At the r2SCAN+U level, Rb3ThU2O9 (space group P3m1, #156) shows a net spin moment μ_S from a spin-orbit calculation of 0.94 μB per formula unit. According to r2SCAN+rVV10, La6Se5S (space group C2/m, #12) has an average QTAIM atomic volume of La of 23.4 Å^3, an average QTAIM atomic volume of Se of 32.5 Å^3 and an average QTAIM atomic volume of S of 28.6 Å^3. At the DFT (PBEsol) level, the (101) facet of MnP-type platinum monogermanide (space group Pnma, #62) shows a surface energy σ of 1.2 J/m^2. According to r2SCAN+rVV10, RbKRu2S4 (space group C2, #5) has a NN Ru–S separation of 2.25 Å, a NN K–S separation of 3.33 Å and a NN Rb–S separation of 3.33 Å. At the hybrid DFT (HSE06) level, UOF4 (space group R3m) shows an ε_∞ of 2.39, a refractive index (RI) of 1.54, a double refraction of 0.017, a sub-gap reflectivity R of 0.046 and an α_e of 7.35 Å³ per formula unit. At the DFT (r2SCAN) level, half-Heusler MgCuSn shows an avg. on-site spring constant k of Mg of 67 N/m, an avg. on-site spring constant k of Cu of 92 N/m and an avg. on-site spring constant k of Sn of 100 N/m. According to r2SCAN with HSE06 band edges, a substitutional F impurity at the O site in kyanite-type Al2GeO5 (most favourable growth environment for this defect, position 2i, (x, y, z) = (0.32, 0.12, 0.32)) has an E_form (E_F at midgap) of 0.75 eV. According to DFT (r2SCAN), Na2Li3CuO4 (space group C2/m, #12) has a magnitude of the Cu quadrupole coupling constant of 42.0 MHz, a highest-frequency Cu NQR line of 21.0 MHz, an EFG V_zz (O) of 11.6 ×10²¹ V/m², a quadrupole asymmetry parameter for oxygen of 0.39, a magnitude of the O quadrupole coupling constant of 7.18 MHz and a highest-frequency O NQR line of 2.09 MHz. According to PET-OMAD-S (machine-learned potential), Mg2SiSeS3 (space group P1, #1) has a G_Hill of 17.69 GPa, a Young's modulus (Voigt–Reuss–Hill average) of 45.66 GPa, a VRH Poisson's ratio of 0.290, a polycrystalline P-wave velocity of 4.743 km s⁻¹, a transverse wave speed c_T in a polycrystalline solid of 2.579 km s⁻¹ and a Debye temperature derived from elastic moduli of 303.6 K. According to DFT (LDA), CoNi2Sn8 (space group P-1, #2) has a density of states N(E) averaged over approximately E_F ± 0.4 eV of 0.464 states/eV per atom. According to hybrid DFT (HSE06), a substitutional Nd impurity at the Bi site in BaBiSbO6 (space group P-31c, #163) (remark: 4f levels left out) has an E_c − ε(2-/1-) of 1.46 eV. According to DFT (r2SCAN), La3Ti2O4N3 (space group I-4m2, #119) has a mean net atomic charge of La from Bader analysis of 2.04 e, a mean net atomic charge of Ti from Bader analysis of 2.15 e, a mean net atomic charge of O from Bader analysis of -1.38 e and a mean net atomic charge of N from Bader analysis of -1.64 e. According to DFT (r2SCAN), Be2GeSiN4 (space group I-4, #82) has a stiffness matrix element C16 of -1.4 GPa. At the hybrid DFT (HSE06) level, BeGa2SnAs4 (space group I-42m, #121) shows a theoretical minimum direct band gap of 1.55 eV and a theoretical E_g (with SOC) of 1.40 eV. According to RPA+ on HSE06's orbitals, Cl vacancy migration in rock-salt sodium chloride (singly positive) has a migration energy for a nearest-neighbour jump of 3.97 Å of 0.81 eV. According to hybrid DFT (HSE06), the (110) surface of KSrRhH6 (space group F-43m) (10.8 Å film) has a surface electron affinity (EA) of 1.7 eV.